compound, space group, case, functional, result
Sr27OTe26, "Fm-3m, No. 225", non-spin-polarized, r2SCAN meta-GGA, density 4.75 g/cm³; cohesive energy 4.08 eV/atom
BiSb3S8, "Cm, No. 8", -, HSE06+D3, density 4.751 g/cm³; mean distance to the nearest neighbour 2.334 Å; lattice constant a 15.35 Å; lattice constant b 3.926 Å; lattice constant c 11.73 Å; β of the conventional cell 124.8 °